Simulation summary

crystal  space group  system  method  remark  result  measured
calcium dioxide  #15  -  r²SCAN  -  electronic contribution to the dielectric constant 3.19; ε_ion 5.08; refractive index 1.79; linear birefringence 0.197; normal-incidence reflectance below the band gap 0.080; electronic polarizability α_e 3.82 Å³ per formula unit  CaO2 (tetragonal, I4/mmm): refractive index 1.895 (at 589 nm)
TiNb2Al9  #69  at a pressure of 5 GPa  r²SCAN  -  DOS near E_F (about ±0.4 eV) 0.259 states/eV per atom  -
Rb2Cu3Se3  #63  -  r²SCAN+rVV10, from the optical spectrum  -  Drude plasma energy ħω_p 2.61 eV  -
Er2Ni3Si5  #72  -  r²SCAN  -  Er 5d PDOS at E_F (states/eV/Er atom) 0.28; Ni 3d PDOS at E_F (states/eV/Ni atom) 0.25; Si 3p PDOS at E_F (states/eV/Si atom) 0.16  -
MgIn2IrO6  #146  -  HSE06  -  calculated minimum direct band gap 1.65 eV  -
SrAl2Ge2  #164  -  r²SCAN  -  bulk modulus 61 GPa  -
MgInAl2  #99  -  r²SCAN  -  plasma frequency 9.84 eV; rms Fermi velocity ⟨v_F²⟩^(1/2) 13.7 ×10⁵ m/s; product of resistivity and mean free path 7.24 ×10⁻¹⁶ Ω m²; lowest Drude plasma frequency 8.53 eV; maximum Drude plasma frequency 10.44 eV; ρ × λ (best axis) 6.55 ×10⁻¹⁶ Ω m²  -
CaMg4Sn2  #136  -  r²SCAN  metallic, and in good metals electrons carry most of the heat  bulk modulus divided by modulus of rigidity 1.87; longitudinal elastic wave velocity (v_l) 4.61 km/s; transverse sound velocity 2.58 km/s; v_m 2.87 km/s; Debye temperature θ_D 291 K; κ_min 0.63 W m⁻¹ K⁻¹  -